First-principles data

1. Pd₂Ba₆S (space group P2₁/c): DFT-r2SCAN electronic DOS at the Fermi energy 0.71 per eV per atom
2. In₄PdCoSr₂ (space group Amm2): DFT-r2SCAN electronic DOS at the Fermi energy 0.44 per eV per atom